DFT results

[DFT (PBEsol)] bismuth oxytelluride (I4/mmm, no. 139): unit cell volume = 198.8 Å³, number of formula units Z = 2
[DFT (PBEsol)] AgHoTe2 (I41/amd, no. 141): unit cell volume = 443.8 Å³, number of formula units Z = 4
[DFT (PBEsol)] MgScZn2 (Fm-3m, no. 225): unit cell volume (16 atoms) = 273.8 Å³
[MACE-MPA-0 (machine-learned potential)] Cl3CuSn (Pm, no. 6): unit cell volume = 150.2 Å³, number of formula units Z = 1
[DFT (r2SCAN)] Rb3Ag (P-3): unit cell volume = 1723 Å³, number of atoms in the cell = 24
[DFT (r2SCAN)] bcc titanium: unit cell volume = 34.43 Å³, number of atoms in the cell = 2
[LAK] GeN2OSi (Cm, no. 8): unit cell volume (Z = 2) = 131.0 Å³
[BEEF-vdW] InAl3P3As (P3m1): unit cell volume = 183.3 Å³, number of formula units Z = 1
[PET-MAD-S 1.6+D3(BJ) (machine-learned potential)] ordered In0.875Ga0.125Se (R3m, no. 160): unit cell volume (hexagonal axes) = 1374 Å³, number of atoms in the cell = 48
[PET-OMat-S+D3(BJ) (machine-learned potential)] AgCdS4TlZn (C2, no. 5): unit cell volume = 378.6 Å³, number of atoms in the cell = 16, volume per atom = 23.66 Å³
[PET-OMat-S (machine-learned potential)] Cs3V2CrF12 (Amm2): unit cell volume (36 atoms) = 676.2 Å³, volume per atom = 18.78 Å³
[DFT (r2SCAN)] Al3As5BIn (R3m, no. 160): unit cell volume (hexagonal axes) = 665.7 Å³, number of atoms in the cell = 30, volume per atom = 22.19 Å³
[r2SCAN+rVV10] MnNb2S6Ta (P21, no. 4): unit cell volume = 371.2 Å³, number of formula units Z = 2, volume per atom = 18.56 Å³
[DFT (r2SCAN)] Cd2HgO4Zn (P3m1, no. 156): unit cell volume = 114.7 Å³, number of formula units Z = 1
[DFT (PBEsol)] GeO8Si3 (P3m1, no. 156): unit cell volume = 215.9 Å³, number of formula units Z = 1, volume per atom = 18.00 Å³
[PET-OMat-S (machine-learned potential)] CrPt2W (C2/m, no. 12): unit cell volume (Z = 2) = 118.5 Å³